[r2SCAN meta-GGA] diamond (carbon), Ge_C-N_C: lowest energy found relative to the nearest pair (charge +1, 2.52 Å apart) = 1.19 eV, lowest energy found relative to the nearest pair (charge +1, 2.95 Å apart) = 1.18 eV, lowest energy found relative to the nearest pair (charge +1, 3.56 Å apart) = 1.18 eV
[r2SCAN+SOC] orthorhombic NbInPb (space group Cmcm): volume = 22.0 Å³/atom
[r2SCAN meta-GGA] Ti3Ru4Ga (space group R-3m): shear modulus = 106 GPa, Young's modulus = 275 GPa, Poisson ratio = 0.30, density = 9.07 g/cm³, hydrostatic bulk modulus = 231 GPa, universal anisotropy index = 0.09
[GGA-PBEsol] YGaO3 (space group R3c): hole mass (harmonic mean over directions) = 2.412 m_e, shear modulus (Hill average) = 68.69 GPa, Young's modulus (Hill average) = 178.1 GPa, highest zone-centre vibration of the computed cell = 666.6 cm⁻¹, energy of mixing from Ga2O3 and Y2O3 in the R-3c structure = 3.454 meV/atom, Poisson's ratio (Hill average) = 0.296
[r2SCAN meta-GGA] BaHCl (space group P4/nmm): mean electronic relative permittivity = 3.390, long-wavelength refractive index (mean over directions) = 1.841, birefringence (extraordinary less ordinary index) = -0.013
[r2SCAN meta-GGA] cubic ScMgAgAl (space group F-43m): shear modulus = 36.8 GPa, Young's modulus = 94.9 GPa, Poisson ratio = 0.29, density = 4.48 g/cm³, hydrostatic bulk modulus = 75.6 GPa, universal anisotropy index = 3.1
[r2SCAN with HSE06 band edges] orthorhombic ZrO2 (zirconia) (space group Pca2_1), Ga_Zr, in the growth that favours it most (remark: further charges may be stable): formation energy with Fermi level at valence band top (charge +1) = 1.36 eV, formation energy with Fermi level at valence band top (charge 0) = 2.59 eV, formation energy with Fermi level at valence band top (charge -1) = 3.55 eV
[HSE06 + SOC] monoclinic La2Bi4O9 (space group C2), mobile electrons: Seebeck coefficient at 300 K (doping 1e+18 per cm³) = -620 μV/K, Seebeck coefficient at 300 K (doping 1e+19 per cm³) = -422 μV/K, Seebeck coefficient at 300 K (doping 1e+20 per cm³) = -224 μV/K, Seebeck coefficient at 300 K (doping 1e+21 per cm³) = -59 μV/K
[HSE06 hybrid DFT] C14H13Cl2NO2S (space group P-1): calculated band gap = 4.48 eV
[r2SCAN meta-GGA] La(SeO4)F (space group C2/m): mean electron mass = 1.90 m_e
[r2SCAN + SOC] monoclinic C8H12N6O6 (space group P2_1/c): valence spin splitting = 0.00 meV, valence spin splitting coefficient α = 0.00 eV Å, conduction spin splitting = 0.00 meV, conduction spin splitting coefficient α = 0.00 eV Å
[r2SCAN+rVV10] AsSe glass (atomic ratio As:Se = 48:52) (remark: a learned potential made the glass): density = 4.467 g/cm³, Young's modulus = 15.885 GPa, mean coordination = 2.487, mean bond length = 2.438 Å, formation energy = -0.016 eV/atom
[SOGGA] trigonal Si3C (space group P3m1): volume = 14.2 Å³/atom
[r2SCAN meta-GGA] LiNdTiO4 (space group P4/nmm): mean longitudinal polar phonon = 77 meV
[r2SCAN meta-GGA] cubic NpFe (space group Fd-3m): sizes of spin moments (with spin-orbit coupling, Np) = 2.77 μB, sizes of spin moments (with spin-orbit coupling, Fe) = 2.35 μB, net spin moment (with spin-orbit coupling) = 0.96 μB per formula unit
[r2SCAN meta-GGA] monoclinic La3Rh3Ga8 (space group C2/m): width of hyperbolic range = 0.00 eV, mean interband ε2 from 800 to 2500 nm = 38
[r2SCAN meta-GGA] monoclinic Ca3PtAu3 (space group C2/m): mean Bader charge (Ca) = 1.42 e, mean Bader charge (Pt) = -1.07 e, mean Bader charge (Au) = -1.07 e
[r2SCAN meta-GGA] monoclinic Ca2N2F (space group C2/c), +2% biaxial strain in the (001) plane, other dimensions held (remark: without LO-TO splitting): top optical phonon = 1226 cm-1
[PBE0] zircon (ZrSiO4), N_O-P_Si: binding energy (positive if they attract) (N_O(+1) + P_Si(+1) → N_O–P_Si(+2)) = -0.19 eV, binding energy (positive if they attract) (N_O(0) + P_Si(+1) → N_O–P_Si(+1)) = 0.21 eV, binding energy (positive if they attract) (N_O(-1) + P_Si(+1) → N_O–P_Si(0)) = 1.01 eV, binding energy (positive if they attract) (N_O(-1) + P_Si(-1) → N_O–P_Si(-2)) = 0.19 eV
[r2SCAN meta-GGA] tetragonal MgPd4Sb2 (space group P4/mmm): interband ε2 (3 eV) = 9.8, interband ε2 (5 eV) = 6.5
[r2SCAN meta-GGA] monoclinic Mn3Al4Ge2 (201) (space group C2): work function = 4.32 eV
[r2SCAN+rVV10] orthorhombic NbAsPCl13 (space group Cmc2_1): distance to the next valence band = 0.00 eV
[HSE06 hybrid DFT] monoclinic YSc2AlInN5 (space group Cm): calculated band gap = 2.04 eV
[r2SCAN meta-GGA] orthorhombic Th2NiZnGe2 (111) (space group Pmm2): surface energy = 1.29 J/m2
[r2SCAN+rVV10] tetragonal Bi2OS2(001) deposited on cubic CaS(100): work of separation = 0.876 J/m², shortest distance across = 2.92 Å, interface dipole = 0.610 eV
[r2SCAN+SOC] trigonal Rb2LiIrBr6 (space group P-3m1), +2.4% biaxial strain in the (11-20) plane: energy relative to the unstrained cell = 2.762 meV/atom, mean in-plane stress, positive in tension = 0.568 GPa
[r2SCAN meta-GGA] tetragonal AgIn2AsTe2 (space group I-4m2): electronic permittivity by r2SCAN = 12.26
[r2SCAN+U] trigonal BiNiV2O8 (space group P-3m1): net moment = 0.25 μB/atom
[r2SCAN+rVV10] orthorhombic TlMgIn2Br5 (space group Cmc2_1): electrons per atom (filled shells, Tl 6s) = 1.9, band centre from the valence band top (filled shells, Tl 6s) = -4.38 eV, electrons per atom (filled shells, Tl 6p) = 0.9, electrons per atom (filled shells, In 5s) = 1.8, band centre from the valence band top (filled shells, In 5s) = -2.52 eV, electrons per atom (filled shells, In 5p) = 1.0
[r2SCAN meta-GGA] cubic Ni3Si (trinickel silicide) (space group Pm-3m), dilute Pd impurity (remark: it replaces Ni): heat of solution at saturation = 0.75 eV, change of volume = 5.5 Å³ per solute atom
[r2SCAN + SOC] orthorhombic SrZrSe3 (strontium zirconium selenide) (space group Pnma), mobile holes (h⁺) (remark: The undoped crystal's own electrons and holes change the coefficient by 10 μV/K or more up to 10¹⁸ per cm³ at 600 K and up to 10¹⁹ at 900 K, and the second set's often at heavier doping and lower temperature too. Those values hang on the gap, and on giving electrons and holes the same relaxation time. r2SCAN usually makes a gap too narrow. HSE06 gives these bands a gap of 0.69 eV): Seebeck coefficient at 600 K (doping 1e+18 per cm³) = 212 μV/K, Seebeck coefficient at 600 K (doping 1e+19 per cm³) = 297 μV/K, Seebeck coefficient at 600 K (doping 1e+20 per cm³) = 139 μV/K, Seebeck coefficient at 600 K (doping 1e+21 per cm³) = 49 μV/K
[r2SCAN with HSE06 band edges] Mg3ZnS4 (space group P-43m), Li on Mg's site, in the growth that favours it most: formation energy with Fermi level at valence band top (charge +1) = 0.95 eV, formation energy with Fermi level at valence band top (charge 0) = 1.12 eV, formation energy with Fermi level at valence band top (charge -1) = 2.25 eV